First-principles data

| Compound | Symmetry | System | Functional | Result |
|---|---|---|---|---|
| Na1 O3 Ru1 | R3̄ | - | a learned potential, on slabs that it relaxed and DFT didn't | mean surface energy of the equilibrium shape, from slabs that a learned potential relaxed and DFT didn't 0.58 J/m²; share of the equilibrium shape on its main form of face, from slabs that a learned potential relaxed and DFT didn't 32 %; flatness of the equilibrium shape, from slabs that a learned potential relaxed and DFT didn't 1.59; elongation of the equilibrium shape, from slabs that a learned potential relaxed and DFT didn't 1; sphericity of the equilibrium shape, from slabs that a learned potential relaxed and DFT didn't 0.91 |
| tiemannite (HgSe) | - | - | a learned potential, on slabs that it relaxed and DFT didn't | mean surface energy of the equilibrium shape, from slabs that a learned potential relaxed and DFT didn't 0.30 J/m²; share of the equilibrium shape on its main form of face, from slabs that a learned potential relaxed and DFT didn't 57 %; flatness of the equilibrium shape, from slabs that a learned potential relaxed and DFT didn't 1; elongation of the equilibrium shape, from slabs that a learned potential relaxed and DFT didn't 1; sphericity of the equilibrium shape, from slabs that a learned potential relaxed and DFT didn't 0.93 |
| ScB12 | Fm-3m | face: (1 0 0) | a learned potential, on slabs that it relaxed and DFT didn't | mean surface energy of the equilibrium shape, from slabs that a learned potential relaxed and DFT didn't 3.08 J/m²; share of the equilibrium shape on its main form of face, from slabs that a learned potential relaxed and DFT didn't 39 %; flatness of the equilibrium shape, from slabs that a learned potential relaxed and DFT didn't 1; elongation of the equilibrium shape, from slabs that a learned potential relaxed and DFT didn't 1; sphericity of the equilibrium shape, from slabs that a learned potential relaxed and DFT didn't 0.97; share of the equilibrium shape on {100}, from slabs that a learned potential relaxed and DFT didn't 0.00 % |